Li₂H₂Te (space group Immm) | r²SCAN | smallest hydrogen–hydrogen separation d_min 0.75 angstrom | shortest Li–H bond length 2.69 angstrom | shortest Li–Te bond length 2.91 angstrom
CuCo(PO₄)₂(0 0 1) (space group P2₁/m), O termination above P | r²SCAN (remark: The electron affinity lies outside the usual range, so it may be wrong) | mean in-plane tensile surface stress 0.5 N/m